DFT results

formula, space group, functional, remark, total magnetic moment [μB per formula unit]
CsCuMnBr6, P1, r2SCAN+U+rVV10, -, 3.00
Y12Ni6Pb, Im-3, GGA-PBEsol, -, 0.00
CaFe5As3, P21/m, r2SCAN+rVV10, -, 3.6
CuV2O6, P-1, HSE06 hybrid DFT, the magnetic order is undecided, 1.00
Ba6PdAu, P-31c, r2SCAN meta-GGA, -, 0.44
VReS3Se, P3m1, DFT-LDA, -, 0.08
Pu3SnC, Pm-3m, r2SCAN meta-GGA, -, 15.9
NaTlFe2O4, C2, HSE06 hybrid DFT, -, 0.00
BiAuSe2, P-3m1, r2SCAN+rVV10, -, 0.00
LiNbS2, P63/mmc, HSE06+D3, -, 0.00
Ba3AuH5, P4/mmm, r2SCAN meta-GGA, -, 0.00
LiCuBeSnS4, Pc, HSE06 hybrid DFT, -, 0.00
TiTa2NbCo8, R3m, r2SCAN meta-GGA, another spin order may be lower, 11.48
GdAsO4, Cmcm, r2SCAN+rVV10, the magnetic order is undecided, 0.00
MoCu3RuNi3, Amm2, r2SCAN meta-GGA, another spin order may be lower, 2.31
CoNiF4, Cmmm, GGA-PBEsol, -, 1.00
monoclinic CaGe2O5, -, r2SCAN+rVV10, -, 0.00
LaCuTeS, P21/c, r2SCAN meta-GGA, -, 0.00
Ag5VO4, Pmn21, r2SCAN meta-GGA, -, 0.01
KMnCrF6, Imma, r2SCAN meta-GGA, another spin order may be lower, 8.00
MgNiBO4, Pnma, r2SCAN+U, the magnetic order is undecided, 1.00
Li3Sc2S4Cl, R-3m, r2SCAN meta-GGA, -, 0.00
L10 PtCo, P4/mmm, GGA-PBEsol, not the ground state, 0.00
Sn2GeAs2, R-3m, vdW-DF3-opt2, -, 0.00